## CuAl2-type AgIn2
GGA-PBEsol results
volume of the unit cell: 261.0 Å³
number of formula units Z: 4